DFT results

Calculations on Im-3m Mo(110) on P63mc CdS(10-10) with r2SCAN+rVV10 (remark: this method failed a lab check: work of separation) yield a work of separation of 1.95 J/m².
With r2SCAN+rVV10, we obtain for Ti₂AlN(0001) on a NiSb(10-10) substrate a work of separation of 3.05 J/m², a shortest distance across of 2.54 Å and a contact potential of 0.12 eV.
Calculations on TlAlF₄(001) on a rhombohedral Al₂O₃(11-23) substrate with r2SCAN+rVV10 yield a work of separation of 0.781 J/m², a shortest distance across of 1.69 Å and an interface dipole of -2.12 eV.
Calculations on NaBr(100) on a TiCoSb(100) substrate with r2SCAN+rVV10 yield a work of separation of 0.902 J/m², a shortest distance across of 2.65 Å and an interface dipole of -1.71 eV.
With r2SCAN+rVV10, we obtain for GaAs(110) on a RbLaS₂(10-11) substrate a work of separation of 0.384 J/m², a shortest distance across of 2.35 Å and an interface dipole of 1.57 eV.
Calculations on Cu(001)/TaC(110) with r2SCAN+rVV10 yield a work of separation of 3.61 J/m², a work of adhesion (at most twice the metal's surface energy) of 3.61 J/m², a contact angle of 38 degrees and a spacing of 1.89 Å.
With r2SCAN+rVV10, we obtain for B₆O(01-12) on a Ca₃VN₃(100) substrate a work of separation of 2.08 J/m², a shortest distance across of 1.51 Å and an interface dipole of 2.81 eV.
Calculations on P63/mmc Mg(0001) on Pm-3m BaMoO3(111) with r2SCAN+rVV10 yield a work of separation of 1.58 J/m², a shortest distance across of 2.24 Å and a contact potential of -0.134 eV.